Calculated properties

compound & space group & functional & result \\
\hline
Mn4As2Te & I-4m2 & r²SCAN+rVV10 & largest atomic moment 4.23 μB; magnetisation 0.00 T; lead of parallel spins over the best other order -333 meV per magnetic atom \\
LiUSiO₅ & Pnma, #62 & r²SCAN & largest atomic moment 0.89 μB; magnetisation 0.00 T; lead of parallel spins over the best other order -4 meV per magnetic atom \\
scheelite RbRuO₄ & - & r²SCAN+rVV10 & largest atomic moment 0.37 μB; magnetisation 0.00 T \\
CdCoS₂ & P3m1, #156 & r²SCAN & largest atomic moment 2.36 μB; magnetisation 0.00 T; lead of parallel spins over the best other order -77 meV per magnetic atom \\